K3PCl6 in Fm-3m was studied in r²SCAN, where its volume of the conventional unit cell equals 1197 Å³ and its number of atoms in the cell equals 40.

Within GGA-PBEsol, Pt2AgGa in I4/mmm is found to have a conventional cell volume (8 atoms) of 120.6 Å³.

Ba2YInSe5 in Cmc21 was studied in DFT-LDA, where its cell volume equals 1003 Å³, its number of atoms in the cell equals 36 and its volume per atom equals 27.85 Å³.

AgNi3Al4 in P4/mmm was studied in GGA-PBEsol, where its unit-cell volume (8 atoms) equals 101.7 Å³ and its volume per atom equals 12.71 Å³.

Within AM05, Fe4Co3Ni in P4/mmm is found to have a cell volume V of 87.77 Å³ and a number of atoms in the cell of 8.

KMgAs in P4/nmm was studied in r²SCANh, where its cell volume V equals 160.1 Å³ and its number of formula units Z equals 2.

CdHg2Zn2Se5 in I-4m2 was studied in Stillinger-Weber (force field), where its unit cell volume (20 atoms) equals 515.6 Å³ and its volume per atom equals 25.78 Å³.

Within r²SCAN, K2RhTe3O12 in R-3m is found to have a unit cell volume (hexagonal axes) of 767.3 Å³ and a number of atoms in the cell of 54.

ordered MoS0.25Se1.75 in Pm was studied in GFN1-xTB (tight binding) (remark: doubtful: it relaxed to a cell whose proportions differ from the given one's by over 8%), where its volume of the conventional unit cell equals 239.6 Å³ and its number of atoms in the cell equals 12.

Within PBEsol+D3, GaAl3P2As2 in Amm2 is found to have a cell volume of 342.4 Å³ and a number of formula units Z of 2.

Within r²SCAN+rVV10, ZnIn6SiAs2Se9 in P3m1 is found to have a unit-cell volume of 578.7 Å³ and a number of atoms in the cell of 19.

CsKS in F-43m was studied in r²SCAN+D3(BJ), where its conventional cell volume (Z = 4) equals 470.5 Å³.